Computed values

With r2SCAN+rVV10, we obtain for amorphous Sb27In9Se54S10 (remark: a learned potential made the glass; this method failed its lab check; its conductivities tend to be low) a Allen-Feldman thermal conductivity at 300 K of 0.172 W/(m K) and a thermal diffusivity at 300 K of 0.127 mm²/s.
Calculations on amorphous (SiO₂)₀.₅₉₄(La₂O₃)₀.₁₄₃(BaO)₀.₂₆₃ with r2SCAN+rVV10 (remark: a learned potential made the glass; this method failed its lab check; its conductivities tend to be low) yield a Allen-Feldman thermal conductivity at 300 K of 0.516 W/(m K) and a thermal diffusivity at 300 K of 0.281 mm²/s.
Calculations on amorphous B68Na17P15 oxide with r2SCAN+rVV10 (remark: a learned potential made the glass; this method failed its lab check; its conductivities tend to be low) yield a Allen-Feldman thermal conductivity at 300 K of 0.677 W/(m K) and a thermal diffusivity at 300 K of 0.357 mm²/s.
Calculations on amorphous Hf67Sc28Al5 oxynitride with 50% N with r2SCAN+rVV10 (remark: a learned potential made the glass; this method failed its lab check; its conductivities tend to be low) yield a Allen-Feldman thermal conductivity at 300 K of 0.795 W/(m K) and a thermal diffusivity at 300 K of 0.329 mm²/s.
With r2SCAN+rVV10, we obtain for amorphous Sn79Si13Zn8 oxide (remark: a learned potential made the glass; this method failed its lab check; its conductivities tend to be low) a Allen-Feldman thermal conductivity at 300 K of 0.708 W/(m K) and a thermal diffusivity at 300 K of 0.299 mm²/s.
Calculations on amorphous Sn₅Ge₃₈Se₅₇ with r2SCAN+rVV10 (remark: a learned potential made the glass; this method failed its lab check; its conductivities tend to be low) yield a Allen-Feldman thermal conductivity at 300 K of 0.181 W/(m K) and a thermal diffusivity at 300 K of 0.128 mm²/s.
Calculations on amorphous (SiO₂)₀.₆₁₄(Li₂O)₀.₂₀₅(GeO₂)₀.₁₈₁ with r2SCAN+rVV10 (remark: a learned potential made the glass; this method failed its lab check; its conductivities tend to be low) yield a Allen-Feldman thermal conductivity at 300 K of 0.891 W/(m K) and a thermal diffusivity at 300 K of 0.421 mm²/s.
With r2SCAN+rVV10, we obtain for amorphous As₂₉Se₇₁ (remark: a learned potential made the glass; this method failed its lab check; its conductivities tend to be low) a Allen-Feldman thermal conductivity at 300 K of 0.144 W/(m K) and a thermal diffusivity at 300 K of 0.109 mm²/s.
With r2SCAN+rVV10, we obtain for amorphous C₈₉H₁₁ (at.%, density 3.221 g/cm³) (remark: a learned potential made the glass; the glass is under strong stress; this method failed its lab check; its conductivities tend to be low) a Allen-Feldman thermal conductivity at 300 K of 2.39 W/(m K) and a thermal diffusivity at 300 K of 1.21 mm²/s.
Calculations on amorphous (ZnO)₀.₆₉₃(Al₂O₃)₀.₁₅₇(In₂O₃)₀.₁₅ with r2SCAN+rVV10 (remark: a learned potential made the glass; this method failed its lab check; its conductivities tend to be low) yield a Allen-Feldman thermal conductivity at 300 K of 0.753 W/(m K) and a thermal diffusivity at 300 K of 0.292 mm²/s.
With r2SCAN+rVV10, we obtain for amorphous Y36Zr35La29 oxide (remark: a learned potential made the glass; this method failed its lab check; its conductivities tend to be low) a Allen-Feldman thermal conductivity at 300 K of 0.853 W/(m K) and a thermal diffusivity at 300 K of 0.371 mm²/s.
With r2SCAN+rVV10, we obtain for amorphous (MgO)₀.₅(SiO₂)₀.₅ (remark: a learned potential made the glass; this method failed its lab check; its conductivities tend to be low) a Allen-Feldman thermal conductivity at 300 K of 1.07 W/(m K) and a thermal diffusivity at 300 K of 0.485 mm²/s.